DFT results

Hf8C3P2N3 (space group P-3m1, trigonal) by r²SCAN -> interband imaginary permittivity ε″ at 0.5 eV 79, interband imaginary permittivity ε″ at 0.75 eV 48, interband imaginary permittivity ε″ at 1 eV 31, interband imaginary permittivity ε″ at 1.25 eV 26, interband imaginary permittivity ε″ at 1.5 eV 25, interband imaginary permittivity ε″ at 2 eV 21